Experimentally, TaYO4 (phase not stated) has a density of 7.5 g/cm³ (Nb-activated phosphor). With DFT-r2SCAN, we obtain for TaYO4 (No. 141) a density of 6.32 g cm⁻³ and a cohesive energy of 7.33 eV per atom.
With r2SCAN+rVV10, we obtain for amorphous Te-As-Ge (27 at.% As and 22 at.% Ge, balance Te) (remark: a learned potential made the glass) a density of 5.319 g cm⁻³, a modulus of elasticity of 23.809 GPa, an average number of nearest neighbors per atom of 2.737, an average bond distance of 2.615 Å and an E_form of 0.077 eV per atom.
With DFT-r2SCAN, we obtain for Ir10TiTa (No. 51) (2:2 superlattice) a density of 20.46 g cm⁻³, an average distance from each atom to its closest neighbor of 2.706 Å, an a of 11.65 Å, a unit-cell edge length b of 3.875 Å, a c of 7.734 Å and an average distance d_avg from Ti to the 12 nearest atoms of 2.727 Å.
With DFT-r2SCAN, we obtain for BiAl2BO6 (C2/c) a density of 5.33 g cm⁻³.
With r2SCAN+rVV10, we obtain for ZnBa2As2 (No. 72) a density of 5.38 g cm⁻³, a ΔE vs. competing phases of -58 meV per atom and a cohesive energy of 3.62 eV per atom.
With r2SCAN+rVV10, we obtain for amorphous hafnium lanthanum yttrium oxide (Hf0.58La0.35Y0.07O1.79) (remark: a learned potential made the glass) a density of 7.869 g cm⁻³, a modulus of elasticity of 107.567 GPa, a mean coordination of the cations of 6.437, an average bond distance of 2.263 Å and an E_form of -3.766 eV per atom.
With r2SCAN+rVV10, we obtain for amorphous Zr-Si-O (cation ratio Zr:Si = 67:33) (remark: a learned potential made the glass) a density of 4.387 g cm⁻³, a modulus of elasticity of 104.531 GPa, a mean coordination of the cations of 5.535, an average bond distance of 2.011 Å and an E_form of -3.397 eV per atom.
Calculations on Pa2Os6B (Fm-3m) with DFT-r2SCAN yield a density of 19.13 g cm⁻³, a ΔE vs. competing phases of -59 meV per atom, a cohesive energy of 7.84 eV per atom and a DOS(E_F) of 0.50 per eV per atom.
With DFT-r2SCAN, we obtain for Ge3TiO8 (No. 47) a density of 5.647 g cm⁻³, an average distance from each atom to its closest neighbor of 1.893 Å, an a of 2.889 Å, a unit-cell edge length b of 6.321 Å, a c of 6.339 Å and an average distance from the Ti site to its 6 nearest neighbors of 1.937 Å.
Calculations on amorphous silicon aluminum boron oxide (Si0.58Al0.32B0.1O1.79) with r2SCAN+rVV10 (remark: a learned potential made the glass) yield a density of 2.366 g cm⁻³, a modulus of elasticity of 77.354 GPa, a mean coordination of the cations of 4.014, an average bond distance of 1.660 Å and an E_form of -2.966 eV per atom.
Calculations on Ac4Al3CrO12 (P4/mmm) with DFT-r2SCAN yield a density of 8.75 g cm⁻³, a ΔE vs. competing phases of 1 meV per atom and a cohesive energy of 6.61 eV per atom.
With r2SCAN+rVV10, we obtain for CuAg2SbSe4 (No. 82) a density of 5.86 g cm⁻³, a ΔE vs. competing phases of 35 meV per atom, a cohesive energy of 3.15 eV per atom and a DOS(E_F) of 0.02 per eV per atom.
Calculations on BiLa2 (No. 139) with DFT-r2SCAN yield a density of 7.836 g cm⁻³, an average distance from each atom to its closest neighbor of 3.374 Å, an a of 4.708 Å, a c of 18.62 Å and a d_avg (La site to first-shell neighbours) of 3.665 Å.
With r2SCAN+rVV10, we obtain for amorphous Hf58Si34Ta8 oxide (remark: a learned potential made the glass) a density of 6.612 g cm⁻³, a modulus of elasticity of 105.088 GPa, a mean coordination of the cations of 5.390, an average bond distance of 1.971 Å and an E_form of -3.368 eV per atom.
Calculations on Ga3RuZr2 (No. 6) with DFT-r2SCAN yield a density of 7.83 g cm⁻³, a ΔE vs. competing phases of 86 meV per atom, a cohesive energy of 4.96 eV per atom and a DOS(E_F) of 0.53 per eV per atom.
With r2SCAN+rVV10, we obtain for amorphous IGO (Ga:In = 95:5) (remark: a learned potential made the glass) a density of 5.361 g cm⁻³, a modulus of elasticity of 122.176 GPa, a mean coordination of the cations of 4.667, an average bond distance of 1.908 Å and an E_form of -1.993 eV per atom.
With DFT-r2SCAN, we obtain for Sc2SbTe (P63/mmc) a density of 5.51 g cm⁻³, a ΔE vs. competing phases of -14 meV per atom, a cohesive energy of 4.48 eV per atom and a DOS(E_F) of 0.63 per eV per atom.
With r2SCAN+rVV10, we obtain for SnK2SbCl (No. 156) a density of 3.48 g cm⁻³, a ΔE vs. competing phases of 2 meV per atom and a cohesive energy of 3.05 eV per atom.
When Tl (P63/mmc) is measured, the cohesive energy is 182 kJ/mol (0 K). When Tl (hcp, P63/mmc) is measured, the density is 11.85 g/cm³ (298 K). Calculations on face-centered cubic Tl (non-spin-polarized) with DFT-r2SCAN yield a density of 11.39 g cm⁻³, a cohesive energy of 2.07 eV per atom and a DOS(E_F) of 0.593 per eV per atom.
With r2SCAN+rVV10, we obtain for BaCu2O4 (Fmmm) a density of 5.09 g cm⁻³, a ΔE vs. competing phases of 6 meV per atom and a cohesive energy of 4.59 eV per atom.
Calculations on Ga2MgY2 (No. 127) with DFT-r2SCAN yield a density of 4.86 g cm⁻³, a ΔE vs. competing phases of 18 meV per atom, a cohesive energy of 3.76 eV per atom and a DOS(E_F) of 0.58 per eV per atom.
With r2SCAN+rVV10, we obtain for amorphous gallium tin oxide (Ga0.5Sn0.5O1.75) (remark: a learned potential made the glass) a density of 6.061 g cm⁻³, a modulus of elasticity of 132.899 GPa, a mean coordination of the cations of 5.343, an average bond distance of 1.997 Å and an E_form of -1.855 eV per atom.
Calculations on Cu2Mg7Ca3 (No. 166) with DFT-r2SCAN yield a density of 2.34 g cm⁻³.
When CuO (C2/c) is measured, the density is 6.4 g/cm³ (293 to 298 K). Calculations on CuO (R-3c) with r2SCAN+U yield a density of 5.14 g cm⁻³ and a ΔE vs. competing phases of 66 meV per atom.
With DFT-r2SCAN, we obtain for ordered Mg0.5Zn0.5O (No. 122) a density of 4.28 g cm⁻³, a ΔE vs. competing phases of 69 meV per atom and a cohesive energy of 4.45 eV per atom.
Calculations on NbKSe2 (No. 194) with r2SCAN+rVV10 yield a density of 5.33 g cm⁻³, a ΔE vs. competing phases of 7 meV per atom and a cohesive energy of 4.47 eV per atom.
Calculations on amorphous IZO (In:Zn = 94:6) with r2SCAN+rVV10 (remark: a learned potential made the glass) yield a density of 6.791 g cm⁻³, a modulus of elasticity of 108.893 GPa, a mean coordination of the cations of 5.490, an average bond distance of 2.152 Å and an E_form of -1.756 eV per atom.
With a learned potential, we obtain for amorphous SiTiON (32.6 at.% Si, 2.1 at.% Ti, 57.5 at.% O and 7.8 at.% N) a density of 2.348 g cm⁻³, an atom density of 69.190 atoms/nm³ and an average cation CN of 4.017.
With a learned potential, we obtain for amorphous Se-As-Ge-Si (16 at.% As, 14 at.% Ge and 11 at.% Si, balance Se) a density of 3.813 g cm⁻³, an atom density of 31.960 atoms/nm³ and an average number of nearest neighbors per atom of 2.664.
Calculations on amorphous Te-As-Se (22 at.% As and 12 at.% Se, balance Te) with r2SCAN+rVV10 (remark: a learned potential made the glass) yield a density of 5.43 g cm⁻³.
With DFT-r2SCAN, we obtain for Sn3Ba (No. 139) a density of 6.43 g cm⁻³, a ΔE vs. competing phases of 46 meV per atom, a cohesive energy of 3.43 eV per atom and a DOS(E_F) of 0.42 per eV per atom.
Calculations on α-TiNBr (Pmmn) with r2SCAN+D4 yield a density of 4.25 g cm⁻³ and a ΔE vs. competing phases of -40 meV per atom.